According to r2SCAN+rVV10, RuMnSb2 (space group Pnnm) has a total spin moment of 3.61 μB/formula unit.

At the r²SCAN level, PuNa5O5 (space group C2/m) shows a total spin moment of 0.00 μB/formula unit.

At the r2SCAN+U level, LiAgNiF4 (space group Imma) shows a total spin moment of 0.00 μB/formula unit.

According to r²SCAN, SnCoPrH2 (space group P6_3/mmc) (remark: 4f moments left out; the magnetic order is undecided) has a total spin moment of 0.00 μB/formula unit.

At the r²SCAN level, MoRh2Cu (space group C2/m) shows a total spin moment of 0.00 μB/formula unit.

At the r2SCAN+rVV10 level, FeY6Br10 (space group P-1) shows a total spin moment of 2.00 μB/formula unit.

At the r2SCAN+rVV10 level, YTlTe4 (space group I4/mcm) shows a total spin moment of 0.00 μB/formula unit.

According to vdW-DF2, Co5RhMoW (space group Amm2) (remark: another spin order may be lower) has a total spin moment of 1.52 μB/formula unit.

According to r²SCAN, Pt2ThB2C (space group I4/mmm) has a total spin moment of 0.00 μB/formula unit.

At the r2SCAN+rVV10 level, Cr2KTe4 (space group Pmmn) (remark: the magnetic order is undecided) shows a total spin moment of 5.54 μB/formula unit.

At the r²SCAN level, ScLiCs2I6 (space group Fm-3m) shows a total spin moment of 0.00 μB/formula unit.

At the r²SCAN level, Ag3Mg3Sc4 (space group Amm2) shows a total spin moment of 0.00 μB/formula unit.

At the WC level, V3TaTi2C4 (space group P-3m1) (remark: another spin order may be lower) shows a total spin moment of 1.85 μB/formula unit.

According to r2SCANh, Ti12K12PoS29 (space group P1) has a total spin moment of 0.00 μB/formula unit.

According to r²SCAN, OsSn8Pt7S8 (space group P1) has a total spin moment of 0.00 μB/formula unit.

At the r²SCAN level, Na2SnB2O6 (space group R-3) shows a total spin moment of 0.00 μB/formula unit.

According to r²SCAN, CsBaSb (space group P-62m) has a total spin moment of 0.00 μB/formula unit.

At the r2SCAN+U level, CdCuO2 (space group C2/m) shows a total spin moment of 0.00 μB/formula unit.

According to GGA-PBE, WTaC (space group P4/mmm) has a total spin moment of 0.00 μB/formula unit.

At the r²SCAN level, AlNaK4O4 (space group Pban) shows a total spin moment of 0.00 μB/formula unit.

At the PBE+U level, Co12ZrGdP7 (space group P-6) (remark: another spin order may be lower) shows a total spin moment of 1.60 μB/formula unit.

According to HISS, ZnCo2Fe (space group Fm-3m) has a total spin moment of 6.53 μB/formula unit.

According to r²SCAN, NiCo3Y2Ge4 (space group P-4m2) has a total spin moment of 0.00 μB/formula unit.

At the r²SCAN level, AlLa (space group Cmcm) shows a total spin moment of 0.00 μB/formula unit.